| formula | symmetry | functional | result |
|---|---|---|---|
| InLaSe$_2$ | P2$_1$/m, no. 11 | LDA | cell volume per atom 25 A^3/atom |
| Ti$_2$Gd$_3$NaSb$_2$O$_{14}$ | C2/m, no. 12 | r2SCAN | paramagnetic Curie temperature θ$_p$ -12 K |
| HfSn$_2$SiO$_8$ | Imm2, no. 44 | PBEsol | static dielectric constant κ 18 |
| WBaO$_4$-II | - | r2SCAN | hole effective mass at 2 degrees from the crystallographic a direction 5.0 mₑ; effective mass of holes in the b direction 6.5 mₑ; hole effective mass at 2° from the c* axis 14 mₑ |